DFT results

Formula, Symmetry, Functional, Remark, Result
trigonal GaInP2, P3m1, GGA-PBEsol, -, cell volume V 90.75 Å³; number of formula units Z 1
Mo2SSe3, P3m1, r2SCAN+D3(BJ), -, cell volume V (6 atoms) 118.6 Å³
Mn11Co3Au6, P4mm, r²SCAN, -, cell volume V 295.4 Å³; number of atoms in the cell 20
Cs2Ca2AsSb, P4mm, SevenNet-0 (machine-learned potential), doubtful: it relaxed to a cell whose proportions differ from the given one's by over 8%, cell volume V 250.1 Å³; number of atoms in the cell 6